First-principles data

* Cu2ScAlO4 [P-3m1, No. 164]: DFT (r2SCAN) rms displacement along one axis at 0 K (Cu) 0.049 Å, rms displacement along one axis at 0 K (Sc) 0.042 Å, rms displacement along one axis at 0 K (Al) 0.045 Å, rms displacement along one axis at 0 K (O) 0.051 Å
* PtSiSb [Pbca, No. 61], at 600 K: DFT (r2SCAN) frequency below which heat is carried in 100 nm grains (50%) 69 cm-1, frequency below which heat is carried in 100 nm grains (90%) 115 cm-1
* AgLaOS(001) on top of NaMgAs(001): r2SCAN+rVV10 shortest distance across 2.49 Å
* AsTeS2 [P1, No. 1]: r2SCAN+rVV10 bulk over shear modulus 1.59, longitudinal sound speed 1.99 km/s, transverse sound speed 1.16 km/s, mean sound speed 1.29 km/s, Debye temperature 125 K, minimum lattice thermal conductivity 0.25 W/(m K)
* Cd5HgO6 [C2/m, No. 12]: DFT-PBEsol lowest optical phonon at the zone centre (negative if imaginary) 81.40 cm⁻¹
* monoclinic zirconium oxide [P21/c, No. 14], As at the O position (As_O), site 4e at 0.43 0.17 0.66, in the growth that favours it most: r2SCAN with HSE06 band edges (remark: further charges may be stable) formation energy with Fermi level at valence band top (charge +3) -4.23 eV, formation energy with Fermi level at valence band top (charge +2) -1.45 eV, formation energy with Fermi level at valence band top (charge +1) 1.13 eV, formation energy with Fermi level at valence band top (charge 0) 4.62 eV, formation energy with Fermi level at valence band top (charge -1) 7.96 eV
* TaReSi [P-62m, No. 189]: DFT (r2SCAN) states at the Fermi level 0.73 per eV per atom
* Ba7Ir6O19 [C2/m, No. 12], (201) face, top layer BaO, then Ir: DFT (r2SCAN) outer atoms move out from slab middle (O) -0.16 Å, outer atoms move out from slab middle (Ba) -0.27 Å
* Ba2SrO3 [P-3m1, No. 164]: r2SCAN shifted to the HSE06 gap onset of direct absorption at 1 per μm 3.83 eV, computed onset above band gap 0.10 eV, onset of direct absorption at 10 per μm 5.26 eV, direct absorption at 589 nm 0.00 per μm, efficiency of an ideal solar cell 0.5 μm thick by direct absorption 0.2 %
* Ag3In(PO4)2 [C2/m, No. 12], hole-type charge carriers: r2SCAN + SOC Seebeck coefficient at 600 K (doping 1e+18 per cm³) 773 μV/K, Seebeck coefficient at 600 K (doping 1e+19 per cm³) 575 μV/K, Seebeck coefficient at 600 K (doping 1e+20 per cm³) 376 μV/K, Seebeck coefficient at 600 K (doping 1e+21 per cm³) 178 μV/K
* CoPd6Cu [P4/mmm, No. 123]: DFT (r2SCAN) absorption of a small sphere in water (400 to 700 nm) 15 μm²/μm³, absorption of a small sphere in water (700 to 1350 nm) 3.2 μm²/μm³
* Li2MgGeBr6 [R3]: r2SCAN+rVV10 electron density of states mass 3.5 m_e, effective density of conduction states at 300 K 1.6e+20 per cm³, distance to the next conduction band 0.33 eV, hole mass 2.9 m_e, hole density of states mass 8.5 m_e, effective density of valence states at 300 K 6.3e+20 per cm³